Simulation summary

| Crystal | Symmetry | Functional | Unit cell volume [Å³] | Number of formula units Z |
|---|---|---|---|---|
| Y-Pd-In compound YPd2In2 | P4/nmm | DFT-r2SCAN | 213.6 | 2 |